| Formula | Symmetry | System | expt. | Method | Remark | Calculated G₀W₀ quasiparticle band gap [eV] |
|---|---|---|---|---|---|---|
| Ti₃GeO₈ | C222 | - | - | G0W0@r2SCAN | - | 4.19 |
| AlKTe₂ | C2/c | against: water | - | G0W0@r2SCAN | - | 3.68 |
| InGeSe | R-3m | against: water | - | G0W0@r2SCAN | - | 0.79 |
| BaS₂C₂N₂ | C2/c | - | - | G0W0@r2SCAN | - | 6.69 |
| Sm2O3 | C2/m | - | Sm2O3 (B-form, C2/m): optical gap = 5.04 eV (film, 298 K, UV absorption edge) | G0W0@r2SCAN | 4f levels left out | 5.88 |